{"formula": "Ca2CuN2", "sg": "I4/mmm", "xc": "DFT-r2SCAN", "volume [Å³ per atom]": 15.4}
{"formula": "Ba2YbI6", "sg": "P-62m", "xc": "r²SCAN+rVV10", "volume [Å³ per atom]": 38.2}
{"formula": "In₂La", "sg": "Imma", "case": "no spin", "xc": "DFT-r2SCAN", "density [g/cm³]": 7.17, "cohesive energy [eV/atom]": 3.58, "states at Fermi level [per eV per atom]": 0.813}
{"formula": "VHfTi₂O₈", "sg": "Pm", "xc": "DFT-PBE", "density [g/cm³]": 3.556, "mean distance to the nearest neighbour [Å]": 1.846, "lattice constant a [Å]": 6.064, "lattice constant b [Å]": 3.809, "lattice constant c [Å]": 9.166, "β of the conventional cell [°]": 91.43}
{"formula": "FeCoLa₂O₆", "sg": "C2/m", "xc": "r²SCAN+U", "density-of-states mass of the electrons [mₑ]": 1.18, "electrons' least distance to the next band, among the states near their edge [eV]": 0.08, "electron mass in the lightest direction [mₑ]": 0.69, "electron mass in the heaviest direction [mₑ]": 1.89, "electrons' distance to the next band at their edge [eV]": 0.15, "density-of-states mass of the holes [mₑ]": 1.43}
{"formula": "Cd₃LiCsTe₄", "sg": "Cm", "xc": "DFT-r2SCAN", "energy of formation [eV per atom]": -0.81}
{"formula": "ZnO", "sg": "P42/mnm", "xc": "DFT-r2SCAN", "net moment [μB per atom]": 0.00, "experiment": "ZnO (P63mc): saturation moment per atom 0.0045 μB (298 K, defect-induced, 480 nm sputtered oxygen-tuned film; thicker films diamagnetic, SQUID magnetometry)"}
{"formula": "TiCa₂GeO₆", "sg": "C2/m", "xc": "DFT-HSE06", "calculated least direct gap [eV]": 4.54, "density [g/cm³]": 4.60, "energy above competing phases [meV/atom]": 40}
{"formula": "cubic magnesium silicide", "case": "-3% uniaxial strain along [001]", "xc": "DFT-PBEsol", "bulk modulus [GPa]": 61, "experiment": "unstrained Mg2Si (Fm-3m): bulk modulus 55 GPa (Voigt average from measured stiffnesses)"}
{"formula": "Sc₃Li₅", "sg": "P4/mmm", "xc": "DFT-r2SCAN", "volume [Å³ per atom]": 22.3}
{"formula": "AlOBr (aluminum oxybromide)", "sg": "Pmmn", "xc": "DFT-r2SCAN", "electronic permittivity by r2SCAN": 3.35}
{"formula": "Zr₂PbSrO₆", "sg": "Pmm2", "xc": "GW (G0W0@PBEsol)", "calculated band gap [eV]": 4.32}